Computed values

SrNi2S3O9 (P21)
functional: PBE+U
unit cell volume: 423.6 Å³
number of atoms in the cell: 30
volume per atom: 14.12 Å³